{"compound": "CdInGaSe2Te2", "space_group": "C2, no. 5", "method": "PBEsol", "unit-cell volume (Z = 2) [Å³]": 422.4}